First-principles data

MoCrAlC (P63mc)
functional: DFT-r2SCAN
cell volume V: 96.78 Å³
number of atoms in the cell: 8

CaHfO₃ (R3̄, rhombohedral)
functional: r²SCANh
cell volume V (hexagonal axes, Z = 6): 403.2 Å³
volume per atom: 13.44 Å³

La₂YbSe₄ (I4̄2d, tetragonal)
functional: r²SCAN+rVV10
cell volume V: 721.0 Å³
number of atoms in the cell: 28

L21 VFe₂Al
functional: DFT-PBEsol
cell volume V: 179.4 Å³
number of formula units Z: 4

CrRh₃ (P6̄m2, hexagonal)
functional: DFT-PBEsol
cell volume V (4 atoms): 51.87 Å³

Ce₂In (P6₃/mmc, hexagonal)
functional: DFT-r2SCAN
cell volume V: 182.0 Å³
number of atoms in the cell: 6
volume per atom: 30.33 Å³

CaCuOTe (Pmmm)
functional: PBE+U
cell volume V (Z = 1): 92.04 Å³

Ti₄MoV₃C₄ (R3m, rhombohedral)
functional: GFN1-xTB (tight binding)
cell volume V (hexagonal axes): 408.4 Å³
number of formula units Z: 3

TaAu₃ (Pmmn, orthorhombic)
functional: PET-OMat-S (machine-learned potential)
cell volume V: 141.4 Å³
number of atoms in the cell: 8

LiVO₃ (Cm, monoclinic)
functional: DFT-r2SCAN
cell volume V: 152.0 Å³
number of atoms in the cell: 10

Nb₆MnIn (Pm3̄, cubic)
functional: DFT-PBEsol
cell volume V: 136.1 Å³
number of formula units Z: 1
volume per atom: 17.01 Å³

Mg₄As₂N (Fmmm, orthorhombic)
functional: DFT-r2SCAN
cell volume V (Z = 4): 468.8 Å³

MoGeSi (P4/nmm, tetragonal)
functional: DFT-PBE
cell volume V (Z = 2): 87.69 Å³

InAlPSb (P-4m2)
functional: WC
cell volume V: 215.4 Å³
number of atoms in the cell: 8

Li₃TaO₄ (Pmn2₁, orthorhombic)
functional: DFT-PBEsol
cell volume V (16 atoms): 178.0 Å³

CsRbCuAuCl₆ (I4̄m2, tetragonal)
functional: PBEsol+D3(BJ)
cell volume V: 493.9 Å³
number of atoms in the cell: 20

In2Bi (P63/mmc)
functional: DFT-PBEsol
cell volume V (Z = 2): 166.9 Å³

CoNi2Fe (P4/mmm)
functional: EAM (force field)
cell volume V: 44.59 Å³
number of atoms in the cell: 4
volume per atom: 11.15 Å³

Sc₄MgZnS₈ (F4̄3m, cubic)
functional: PET-OMAD-S (machine-learned potential)
cell volume V (56 atoms): 1154 Å³
volume per atom: 20.62 Å³

Ta₂Se₈I (I422, tetragonal)
functional: PET-MAD-S 1.6 (machine-learned potential)
cell volume V (Z = 4): 1225 Å³

W₃Mo₂Ru (P4/mmm, tetragonal)
functional: PET-OMAD-S (machine-learned potential)
cell volume V (Z = 1): 91.39 Å³

La₂MoWN₆ (Pm, monoclinic)
functional: DFT-HSE06
cell volume V (10 atoms): 130.4 Å³

Gd₃Pd₂Au₇ (P4/mmm, tetragonal)
functional: DFT-r2SCAN
cell volume V: 238.1 Å³
number of atoms in the cell: 12

K₂O₆BrCl (R3m, rhombohedral)
functional: DFT (LDA)
cell volume V (hexagonal axes, 30 atoms): 451.0 Å³